* orthorhombic magnesium chromium oxide MgCrO4(112) (Cmcm), O termination above O, O and CrO: r²SCAN position of filled surface states above the valence band edge 0.66 eV, directionally averaged tensile surface stress 1.0 N/m
* BaPtTaO6 (P312): r²SCAN abs(m_spin) on Pt (SOC) 0.26 μ_B, net spin moment with SOC 0.78 μB per formula unit